Simulation summary

formula  space group  theory  result
CuAu-I AlGaAs2  -  RPBE+D3  unit-cell volume 93.70 Å³; number of atoms in the cell 4
InGa4BSb6  P3m1  PET-MAD-S 1.6+D3(BJ) (machine-learned potential)  unit-cell volume 330.0 Å³; number of atoms in the cell 12; volume per atom 27.50 Å³